First-principles data

r²SCAN, harmonic predicts that trigonal VMo₂ (P-3m1) has an upper-to-lower edge frequency ratio of the lowest phonon band gap (r2SCAN, 1 if no gap) of 1, a ZPVE (r²SCAN) of 40.7 meV atom⁻¹ and a S_vib(298 K, r2SCAN) of 77.1 J/(mol K).

DFT (r2SCAN) gives tetragonal CaGa₂Al₂ (I4/mmm) a phonon contribution to the entropy (T = 50 K) of 13.0 J/(mol K), a phonon contribution to the entropy (T = 100 K) of 48.5 J/(mol K), a phonon contribution to the entropy (T = 200 K) of 112.0 J/(mol K), a phonon contribution to the entropy (T = 298 K) of 156.5 J/(mol K), a phonon contribution to the entropy (T = 600 K) of 240.5 J/(mol K) and a phonon contribution to the entropy (T = 1000 K) of 303.5 J/(mol K).

PBEsol+DMFT gives cubic CaCoZn₃ (Pm-3m) a Sommerfeld coefficient γ of 5.745 mJ/(mol K²).

r²SCAN+rVV10 gives tetragonal AgFe₂GaTe₄ (I-42m) a phonon contribution to the entropy (T = 50 K) of 64.0 J/(mol K), a phonon contribution to the entropy (T = 100 K) of 145.6 J/(mol K), a phonon contribution to the entropy (T = 200 K) of 262.4 J/(mol K), a phonon contribution to the entropy (T = 298 K) of 337.6 J/(mol K), a phonon contribution to the entropy (T = 600 K) of 473.6 J/(mol K) and a phonon contribution to the entropy (T = 1000 K) of 575.2 J/(mol K).

PBEsol+DMFT predicts that NiAlSn (F-43m) has a Sommerfeld coefficient γ of 2.382 mJ/(mol K²).

PBEsol+DMFT gives tetragonal CaNbO₃ (I4/mcm) a Sommerfeld coefficient γ of 5.755 mJ/(mol K²).

DFT (r2SCAN) gives tetragonal Sc₂ZrIr₃ (P4/mmm) a ΔE_hull of 32 meV atom⁻¹, a cohesive energy (E_coh) of 6.89 eV/atom, a density of states at the Fermi level of 0.39 per eV per atom, an unrenormalised electronic heat capacity coefficient of 5.58 mJ/(mol K²), a density of 12.33 g/cm3 and a heat of formation with spin-orbit effects included of -1.022 eV/atom.

PET-MAD, harmonic, on a structure that the potential relaxed and DFT didn't predicts that hexagonal Mg₃ScN₃ (P6₃/mmc) has an upper-to-lower edge frequency ratio of the lowest phonon band gap (machine-learning potential, 1 if no gap) of 1.03, a zero-point energy from a machine-learned potential of 70.5 meV atom⁻¹ and a vibrational entropy at 298 K by a learned potential of 115.5 J/(mol K).

r²SCAN+rVV10, harmonic predicts that VS2 (P63/mmc) (remark: relaxed again to a volume 9% larger than its try's) has an upper-to-lower edge frequency ratio of the lowest phonon band gap (r2SCAN, 1 if no gap) of 1, a ZPVE (r²SCAN) of 51.1 meV atom⁻¹ and a S_vib(298 K, r2SCAN) of 66.0 J/(mol K).

DFT (r2SCAN) predicts that orthorhombic Y₂AlGe₃ (Pnma) has a ΔE_hull of 6 meV atom⁻¹, a cohesive energy (E_coh) of 4.63 eV/atom, a density of states at the Fermi level of 0.35 per eV per atom, an unrenormalised electronic heat capacity coefficient of 4.92 mJ/(mol K²) and a density of 5.54 g/cm3.

DFT (r2SCAN) predicts that EuY2S4 (Pnma) has a ΔE_hull of 0.0 meV atom⁻¹, a cohesive energy (E_coh) of 5.63 eV/atom, a density of states at the Fermi level of 0.25 per eV per atom, an unrenormalised electronic heat capacity coefficient of 4.06 mJ/(mol K²) and a density of 4.48 g/cm3. When EuY2S4 (Th3P4 type, I-43d) is measured, the density is 5 g/cm³ (pycnometer).

DFT (r2SCAN) gives orthorhombic Sc₆InAl₅ (Immm) a ΔE_hull of 27 meV atom⁻¹, a cohesive energy (E_coh) of 4.17 eV/atom, a density of states at the Fermi level of 0.38 per eV per atom, an unrenormalised electronic heat capacity coefficient of 10.8 mJ/(mol K²) and a density of 3.65 g/cm3.